{"compound": "YZn₂Ga₂", "space_group": "I4/mmm", "method": "r2SCAN", "unit-cell volume [Å³]": 179.1, "number of formula units Z": 2, "volume per atom [Å³]": 17.91}
{"compound": "YPd₂GaSi", "space_group": "P4/nmm", "method": "r2SCAN", "unit cell volume (10 atoms) [Å³]": 176.4}
{"compound": "Rb₂Nb₃Cl₉", "space_group": "C2/m", "method": "r2SCAN+rVV10", "volume of the unit cell (Z = 4) [Å³]": 1462}
{"compound": "ZnSnS2", "space_group": "Pm", "method": "MACE-MPA-0 (machine-learned potential)", "unit cell volume (4 atoms) [Å³]": 96.87}
{"compound": "HgMg3Te4", "space_group": "Amm2", "method": "PBEsol", "unit cell volume [Å³]": 538.1, "number of formula units Z": 2}
{"compound": "CsAu₂P", "space_group": "Cmcm", "method": "r2SCAN", "conventional cell volume (16 atoms) [Å³]": 505.4}
{"compound": "Hg₂GeSe₂S₂", "space_group": "C2", "method": "r2SCAN", "cell volume [Å³]": 359.0, "number of atoms in the cell": 14}
{"compound": "SrIn₂As₂", "space_group": "P6₃/mmc", "method": "PBEsol", "unit cell volume (Z = 2) [Å³]": 278.5, "volume per atom [Å³]": 27.85}